First-principles data

Y2VPO8 (I-4m2)
functional: HLE16
remark: doubtful
orientationally averaged effective hole mass (harmonic average): 5.766 m₀